Crystal  Space group  Functional  Result
ZrCd  P4/nmm  DFT-r2SCAN  conventional cell volume (4 atoms) 87.28 Å³
LiCaPb  P6̄m2  AM05  conventional cell volume (9 atoms) 229.8 Å³; volume per atom 25.54 Å³
Ga₄Al₂Sb₃P₃  P3m1  HISS  conventional cell volume 290.5 Å³; number of atoms in the cell 12
CsCl-type RhIn  Pm3̄m  LAK  conventional cell volume 34.78 Å³; number of formula units Z 1; volume per atom 17.39 Å³
Sr₃Ca  Pmmm  DFT-r2SCAN  conventional cell volume (4 atoms) 212.0 Å³
PbZnO₂  Cmcm  DFT-HSE06  conventional cell volume 268.2 Å³; number of formula units Z 4
Ca₃Cu₈Sn₄  P6₃mc  DFT-r2SCAN  conventional cell volume 549.6 Å³; number of atoms in the cell 30
VSbO₅  Pm  MACE-MPA-0 (machine-learned potential)  conventional cell volume (7 atoms) 91.84 Å³
PtGeSb  Pbca  DFT-r2SCAN  conventional cell volume 487.7 Å³; number of formula units Z 8; volume per atom 20.32 Å³
MgLu₂CoO₆  R3̄  r2SCAN+rVV10  conventional cell volume (hexagonal axes) 310.3 Å³; number of formula units Z 3; volume per atom 10.34 Å³
CsIrCl₆  R3̄m  r2SCAN+rVV10  conventional cell volume (hexagonal axes) 691.2 Å³; number of formula units Z 3
Al₂B₂P₃Sb  R3m  PET-MAD-S 1.6 (machine-learned potential)  conventional cell volume (hexagonal axes, Z = 3) 424.6 Å³
Pd₅Ag₄  I4/mmm  PET-MAD-S 1.6 (machine-learned potential)  conventional cell volume (18 atoms) 287.1 Å³; volume per atom 15.95 Å³
Nb2Sn5  C2/m  r2SCAN+rVV10  conventional cell volume 961.8 Å³; number of formula units Z 6; volume per atom 22.90 Å³
Pd₄In  Imma  DFT-PBEsol  conventional cell volume 312.5 Å³; number of atoms in the cell 20
Ru₁₁TcO₄₇Br  P1  optB86b-vdW  conventional cell volume 978.6 Å³; number of atoms in the cell 60